Computed values

formula; symmetry; theory; absorption cross section per particle volume (C_abs/V) for a small sphere immersed in water, 400 to 700 nm [μm²/μm³]; absorption cross section per particle volume (C_abs/V) for a small sphere immersed in water, 700 to 1350 nm [μm²/μm³]
Ca₂Ni₃Ge₂; C2/m, monoclinic; r²SCAN; 22; 6.6
ZrW₄Mo₅; P4/mmm, tetragonal; r²SCAN; 11; 3.5
Pd9AuIn2; P4/mmm; r²SCAN; 20; 4.4
Ta₇Ru₆B₈; P6/m, hexagonal; r²SCAN; 8.2; 3.0